DFT results

At the DFT-r2SCAN level, Ba2In3MgSn4 (space group P-4m2) shows an EFG Vzz (Ba) of 0.62 ×10²¹ V/m², an asymmetry parameter η of the Ba EFG tensor of 0.98, a Ba quadrupolar coupling magnitude of 3.52 MHz, a highest NQR transition frequency for Ba of 2.02 MHz, an EFG Vzz (Mg) of -0.08 ×10²¹ V/m² and an asymmetry parameter η of the Mg EFG tensor of 0.00.

According to DFT-r2SCAN, Ag2F4Pd (space group I4/mmm) has a ΔHf of -1.25 eV/atom.

According to r²SCAN+rVV10, LiPaPdTe3 (space group P21/m) has a 46 component of the elastic stiffness tensor in Voigt notation of -3.1 GPa.

At the r²SCAN+rVV10 level, LaRuSb3 (space group Pbcm) shows a mean Bader effective charge QB of La of 1.47 e, a mean Bader effective charge QB of Ru of -0.48 e and a mean Bader effective charge QB of Sb of -0.33 e.

At the DFT-r2SCAN level, As2BrClSr4 (space group P2/m) ((100) biaxial strain, ε∥ = +2%, ε⊥ = 0) (remark: without LO-TO splitting) shows a top zone-centre optical mode of 170 cm^-1.

At the DFT-r2SCAN level, Dy3O3Sb (space group C2/m) shows a B/G of 2.22, a longitudinal speed of sound of 4.57 km s⁻¹, a sound velocity vT (shear mode) of 2.42 km s⁻¹, a mean sound speed of 2.71 km s⁻¹, a TD of 305 K and a κ_min of 0.75 W/(m K).

According to MACE-MPA-0 (machine-learned potential), Ta2TiCo9 (space group R3m) has a GH of 94.21 GPa, an E_VRH of 247.4 GPa, a C11 of 377.9 GPa, a C12 of 172.2 GPa, a C13 of 133.9 GPa and a C33 of 353.8 GPa.

According to DFT-r2SCAN, MgO6PtTe (space group P42nm) has an EFG Vzz (Mg) of 0.49 ×10²¹ V/m², an asymmetry parameter η of the Mg EFG tensor of 0.97, a Mg quadrupolar coupling magnitude of 2.37 MHz, a highest NQR transition frequency for Mg of 0.631 MHz, an EFG Vzz (Te) of -2.74 ×10²¹ V/m² and an asymmetry parameter η of the Te EFG tensor of 0.60.

According to r²SCAN+rVV10, a cubic Nb(100)/orthorhombic Si2CN4(100) stack (remark: this method failed a lab check: work of separation) has an ideal work of separation of 2.49 J m-2.

At the DFT-r2SCAN level, RaSi5PN9 (space group Pmn21) shows a net spin moment of 0.00 Bohr magnetons per atom.

According to DFT-HSE06, N_Te in wurtzite cadmium telluride has a transition level ε(-/0) measured from the VBM of 0.07 eV and a transition level ε(-/0) measured down from the CBM of 1.54 eV. Experimentally, CdTe (F-43m) has a defect level above the valence band of 56 meV (for N, acceptor, Te site, photoluminescence) and a defect level above the valence band of 56 meV (for N, shallow acceptor, Te site).

At the r²SCAN+rVV10 level, Ca3AsP (space group P21/c) shows an electron band mass of 0.70 m_0.

According to DFT-r2SCAN, a (11-20)-oriented film of AsBaGe (thickness ~9 Å, P replacing the outermost As atoms) has a DOS near EF (about ±0.2 eV) of 0.332 states/eV per atom.

According to DFT-r2SCAN, FeLa2N2 (space group I4/mmm) has a ratio of absorption cross-section to particle volume for a small sphere suspended in water at wavelengths of 400 to 700 nm of 15 μm²/μm³ and a ratio of absorption cross-section to particle volume for a small sphere suspended in water at wavelengths of 700 to 1350 nm of 10 μm²/μm³.

According to r²SCAN + SOC, CsGa3 (space group I-4m2) (remark: The undoped crystal's own electrons and holes change the coefficient by 10 μV/K or more up to 10¹⁹ per cm³ at 600 K and up to 10²⁰ at 900 K, and the second set's often at heavier doping and lower temperature too. Those values hang on the gap, and on giving electrons and holes the same relaxation time. r2SCAN usually makes a gap too narrow. HSE06 gives these bands a gap of 0.43 eV) has an intrinsic σ/τ along the a axis at room temperature of 0.020 ×10¹⁸ per Ω m s, an intrinsic σ/τ along the a axis at 600 K of 1.1 ×10¹⁸ per Ω m s, an intrinsic σ/τ along the a axis at 900 K of 4.9 ×10¹⁸ per Ω m s, an intrinsic c-axis conductivity normalised by the relaxation time τ at room temperature of 0.0067 ×10¹⁸ per Ω m s, an intrinsic c-axis conductivity normalised by the relaxation time τ at 600 K of 0.39 ×10¹⁸ per Ω m s and an intrinsic c-axis conductivity normalised by the relaxation time τ at 900 K of 1.8 ×10¹⁸ per Ω m s.

At the r²SCAN+rVV10 level, Cu2Te3 (space group C2/m) shows a real part of the dielectric constant at a wavelength of 633 nm of -13 and a dielectric loss factor ε″ at 633 nm wavelength of 15.